Simulation summary

Q: What does r2SCAN give for Mo2AlKO8 (P-3m1, no. 164)?
A: The volume of the unit cell (12 atoms) is 187.1 Å³.

Task: estimate the PBE+D3(BJ) result for CoAg2GeO4 (P-3m1, no. 164).
Answer: volume of the unit cell (8 atoms) 102.7 Å³

Task: estimate the r²SCAN+rVV10 result for C7H4BrF2NO (P212121, no. 19).
Answer: cell volume V (64 atoms) 727.7 Å³

Q: What does PBEsol give for Al3AgP2Se2 (P-4m2, no. 115)?
A: The unit cell volume (8 atoms) is 178.0 Å³.

Q: What does PET-OMat-S (machine-learned potential) give for TiTaAl2 (Pmmm)?
A: The unit-cell volume (4 atoms) is 65.93 Å³.

Q: What does r2SCAN give for NiSiP (P213, no. 198)?
A: The conventional cell volume (Z = 4) is 167.5 Å³ and the volume per atom is 13.96 Å³.

Task: estimate the r²SCAN+rVV10 result for PtSnGe (F-43m, no. 216).
Answer: unit cell volume 244.0 Å³ and number of atoms in the cell 12

Task: estimate the PBEsol result for AlGaIn2S6 (R3, no. 146).
Answer: cell volume (hexagonal axes) 589.6 Å³ and number of atoms in the cell 30